Crystal; Space group; System; Functional; Result
copper iron fluoride Cu₂FeF₆; P2₁/c; absolute temperature 300 K; r2SCAN+U; "cutoff frequency for 50% of the phonon heat transport in 100 nm grains 65 cm^-1; cutoff frequency for 90% of the phonon heat transport in 100 nm grains 176 cm^-1"
B₃P₂Sb; P4̄m2; -; PET-MAD-S 1.6+D3(BJ) (machine-learned potential); min. optical phonon freq. at Γ (imag. as negative) 106.0 cm^-1
Ti₄Pd₃Cu₂ intermetallic; C2/m; -; r²SCAN; "principal EFG component V_zz at the Cu site -0.80 ×10²¹ V/m²; η_Q(Cu) 0.07; magnitude of the Cu quadrupole coupling constant 4.26 MHz; max. NQR freq. (Cu) 2.13 MHz"
ZrP2O6F2; P-3; -; rev-vdW-DF2; "computed widest DOS gap near the Fermi level E_F 4.195 eV; computed highest occupied to lowest unoccupied eigenvalue gap 4.195 eV"
Rb₂HgSn intermetallic; Cmcm; -; HSE; computed electronic band gap 0.51 eV
strontium iridium fluoride SrIrF₆; P1̄; -; HSE; largest sphere-integrated Ir moment magnitude 0.54 Bohr magnetons
InS₄SiTl; Pnma; -; r2SCAN+rVV10 shifted to the HSE06 gap; "lowest photon energy with direct absorption coefficient α_dir ≥ 1 μm⁻¹ 3.63 eV; computed blueshift of the absorption onset from the bandgap 0.14 eV; lowest photon energy with direct absorption coefficient α_dir ≥ 10 μm⁻¹ 3.94 eV; α at 589 nm (direct transitions only) 0.00 per μm; ideal solar cell efficiency for a 0.5 μm thick absorber with direct absorption only 0.8 %"
CaCu₂GeSe₄; I4̄2m; -; r²SCAN; effective mass of electrons 0.18 m_e